Calculated properties

## Al2Co2Si in No. 164
r²SCAN results
electron-phonon resistivity at 300 K: 12 micro-ohm cm

## palladium silicide in No. 166
r²SCAN results
electron-phonon resistivity at 300 K: 7 micro-ohm cm
measured: Pd2Si (P-62m): resistivity = 30 μΩ cm

## IrNbZr2 in No. 40
r²SCAN results
electron-phonon resistivity at 300 K: 81 micro-ohm cm

## Sc2GaAl in Pmma
PBEsol results
electron-phonon resistivity at 300 K: 22 micro-ohm cm

## GaIrV6 in No. 200
r²SCAN results
electron-phonon resistivity at 300 K: 79 micro-ohm cm

## Ca2PdZn2 in No. 71
r²SCAN results
electron-phonon resistivity at 300 K: 20 micro-ohm cm